Calculated properties

crystal & space group & theory & conventional cell volume (14 atoms) [Å³] \\
\hline
TiV2B4 & Immm & r2SCAN & 122.8 \\